- YAu4Zn6 (space group P-6m2): r2SCAN width of hyperbolic range 0.00 eV, mean interband ε2 from 800 to 2500 nm 53